Calculated properties

## 2H-SiC (P63mc), at 20 GPa
PBEsol results
volume strain ε_V: -7.442 %

## KLi3 (Fm-3m)
SCAN results
volume per atom: 33.1 Å³/atom

## cubic K2GeF6 (Fm-3m, no. 225)
r2SCAN results
calculated E_gap: 7.39 eV

## Eu2SiO4 (P21/c)
r2SCAN results
ρ: 6.79 g/cm^3
energy above the lowest-energy combination of other phases: -53 meV/atom
E_coh per atom: 6.14 eV atom⁻¹
measured: density 6.67 g/cm³ (monoclinic, single crystal, 293 K)